BaAu<sub>2</sub>Al<sub>3</sub> in C2/m; r2SCAN meta-GGA; hull distance: 57 meV atom⁻¹; cohesion energy: 3.83 eV atom⁻¹; DOS at E<sub>F</sub>: 0.35 per eV per atom; γ<sub>band</sub>: 4.98 mJ/(mol K²); D<sub>calc</sub>: 7.59 g cm⁻³; SOC-corrected formation energy: -0.581 eV atom⁻¹
PdSn<sub>6</sub>Bi<sub>2</sub> in P-62m; r²SCAN+rVV10; hull distance: 121 meV atom⁻¹; cohesion energy: 3.37 eV atom⁻¹; DOS at E<sub>F</sub>: 0.41 per eV per atom; γ<sub>band</sub>: 8.64 mJ/(mol K²); D<sub>calc</sub>: 8.43 g cm⁻³; SOC-corrected formation energy: 0.010 eV atom⁻¹
Zr<sub>15</sub>ReO<sub>32</sub> in P1; a learned potential, harmonic, at constant volume, on a structure that the potential relaxed and DFT didn't; constant-volume heat capacity C<sub>V</sub> at 298 K (MLIP, harmonic approximation): 888 J/(mol K)
BaW<sub>2</sub>O<sub>7</sub> in P2<sub>1</sub>/c; PET-MAD, harmonic, at constant volume, on a structure that the potential relaxed and DFT didn't; constant-volume heat capacity C<sub>V</sub> at 298 K (MLIP, harmonic approximation): 188 J/(mol K)
Ti<sub>4</sub>GaN<sub>2</sub> in Cmcm; r2SCAN meta-GGA; hull distance: 31 meV atom⁻¹; cohesion energy: 5.83 eV atom⁻¹; DOS at E<sub>F</sub>: 0.43 per eV per atom; γ<sub>band</sub>: 7.14 mJ/(mol K²); D<sub>calc</sub>: 5.56 g cm⁻³
Ti6AlGe in P-6m2; r2SCAN meta-GGA; hull distance: 34 meV atom⁻¹; cohesion energy: 4.81 eV atom⁻¹; DOS at E<sub>F</sub>: 0.61 per eV per atom; γ<sub>band</sub>: 11.52 mJ/(mol K²); D<sub>calc</sub>: 4.95 g cm⁻³
Mg3Ir2Ga7 in C2/c; r2SCAN meta-GGA; hull distance: 6 meV atom⁻¹; cohesion energy: 3.67 eV atom⁻¹; DOS at E<sub>F</sub>: 0.34 per eV per atom; γ<sub>band</sub>: 9.6 mJ/(mol K²); D<sub>calc</sub>: 7.49 g cm⁻³; SOC-corrected formation energy: -0.393 eV atom⁻¹
EuGaSn in P63/mmc; r2SCAN meta-GGA; hull distance: 0.0 meV atom⁻¹; cohesion energy: 3.43 eV atom⁻¹; DOS at E<sub>F</sub>: 0.22 per eV per atom; γ<sub>band</sub>: 1.59 mJ/(mol K²); D<sub>calc</sub>: 7.04 g cm⁻³; SOC-corrected formation energy: -0.677 eV atom⁻¹
Co5As2 in P63cm; r2SCAN meta-GGA; hull distance: 134 meV atom⁻¹; cohesion energy: 4.18 eV atom⁻¹; DOS at E<sub>F</sub>: 0.65 per eV per atom; γ<sub>band</sub>: 10.64 mJ/(mol K²); D<sub>calc</sub>: 9.11 g cm⁻³
TbAsSe in Pnma; r2SCAN meta-GGA; phonon entropy at 50 K: 11.7 J/(mol K); phonon entropy at 100 K: 40.2 J/(mol K); phonon entropy at 200 K: 83.7 J/(mol K); phonon entropy at 298 K: 111.9 J/(mol K); phonon entropy at 600 K: 163.2 J/(mol K); phonon entropy at 1000 K: 201.3 J/(mol K)
LaAu<sub>2</sub>Al<sub>2</sub> in I4/mmm; r2SCAN meta-GGA; hull distance: 0.0 meV atom⁻¹; cohesion energy: 4.42 eV atom⁻¹; DOS at E<sub>F</sub>: 0.46 per eV per atom; γ<sub>band</sub>: 5.45 mJ/(mol K²); D<sub>calc</sub>: 9.27 g cm⁻³; SOC-corrected formation energy: -0.866 eV atom⁻¹
La<sub>2</sub>MnIr<sub>3</sub>Sb<sub>4</sub> in P-4m2; r2SCAN meta-GGA; hull distance: 97 meV atom⁻¹; cohesion energy: 5.02 eV atom⁻¹; DOS at E<sub>F</sub>: 0.42 per eV per atom; γ<sub>band</sub>: 9.9 mJ/(mol K²); D<sub>calc</sub>: 10.4 g cm⁻³; SOC-corrected formation energy: -0.742 eV atom⁻¹
RbSb<sub>2</sub> in C2/m; r²SCAN+rVV10; constant-volume heat capacity at 50 K: 46.8 J/(mol K); constant-volume heat capacity at 100 K: 63.9 J/(mol K); constant-volume heat capacity at 200 K: 71.7 J/(mol K); constant-volume heat capacity at 298 K: 73.2 J/(mol K); constant-volume heat capacity at 600 K: 74.4 J/(mol K); constant-volume heat capacity at 1000 K: 74.7 J/(mol K)
BaPdInSn2 in I4mm; r2SCAN meta-GGA; hull distance: 9 meV atom⁻¹; cohesion energy: 3.68 eV atom⁻¹; DOS at E<sub>F</sub>: 0.32 per eV per atom; γ<sub>band</sub>: 3.80 mJ/(mol K²); D<sub>calc</sub>: 7.26 g cm⁻³; SOC-corrected formation energy: -0.664 eV atom⁻¹
Ti<sub>3</sub>Nb<sub>3</sub>Pt<sub>2</sub> in R32; r2SCAN meta-GGA; hull distance: 0.0 meV atom⁻¹; cohesion energy: 6.21 eV atom⁻¹; DOS at E<sub>F</sub>: 0.53 per eV per atom; γ<sub>band</sub>: 10.00 mJ/(mol K²); D<sub>calc</sub>: 10.21 g cm⁻³; SOC-corrected formation energy: -0.634 eV atom⁻¹
La<sub>3</sub>MgIr<sub>2</sub> in Ibam; r2SCAN meta-GGA; hull distance: 7 meV atom⁻¹; cohesion energy: 5.29 eV atom⁻¹; DOS at E<sub>F</sub>: 0.56 per eV per atom; γ<sub>band</sub>: 7.98 mJ/(mol K²); D<sub>calc</sub>: 8.10 g cm⁻³; SOC-corrected formation energy: -0.638 eV atom⁻¹
InTi<sub>4</sub>N<sub>5</sub> in R-3m; PET-MAD, harmonic, at constant volume, on a structure that the potential relaxed and DFT didn't; constant-volume heat capacity C<sub>V</sub> at 298 K (MLIP, harmonic approximation): 188 J/(mol K)
Hf<sub>5</sub>FeAg<sub>4</sub> in P4/mmm; PBEsol+DMFT; Sommerfeld coefficient γ: 27.69 mJ/(mol K²)
Nb4FeGe3 in I4/mcm; r2SCAN meta-GGA; hull distance: 17 meV atom⁻¹; cohesion energy: 5.71 eV atom⁻¹; DOS at E<sub>F</sub>: 0.45 per eV per atom; γ<sub>band</sub>: 8.40 mJ/(mol K²); D<sub>calc</sub>: 8.44 g cm⁻³
Ag3Ir2Co5 in P3m1; PBEsol+DMFT; Sommerfeld coefficient γ: 124.8 mJ/(mol K²)
HfRuSi in Pnma; PBEsol+DMFT; Sommerfeld coefficient γ: 2.295 mJ/(mol K²)
Y<sub>4</sub>Sb<sub>3</sub>As in Cmmm; r²SCAN+rVV10; hull distance: 24 meV atom⁻¹; cohesion energy: 5.09 eV atom⁻¹; DOS at E<sub>F</sub>: 0.11 per eV per atom; γ<sub>band</sub>: 2.08 mJ/(mol K²); D<sub>calc</sub>: 5.85 g cm⁻³; SOC-corrected formation energy: -1.489 eV atom⁻¹
BaPt<sub>2</sub>Al<sub>9</sub> in I4<sub>1</sub>/amd; r2SCAN meta-GGA; hull distance: 57 meV atom⁻¹; cohesion energy: 4.36 eV atom⁻¹; DOS at E<sub>F</sub>: 0.34 per eV per atom; γ<sub>band</sub>: 9.5 mJ/(mol K²); D<sub>calc</sub>: 6.02 g cm⁻³; SOC-corrected formation energy: -0.542 eV atom⁻¹
rhombohedral Ba<sub>2</sub>BiSbO<sub>6</sub>; r2SCAN meta-GGA; phonon entropy at 50 K: 36 J/(mol K); phonon entropy at 100 K: 100 J/(mol K); phonon entropy at 200 K: 206 J/(mol K); phonon entropy at 298 K: 286 J/(mol K); phonon entropy at 600 K: 445 J/(mol K); phonon entropy at 1000 K: 569 J/(mol K)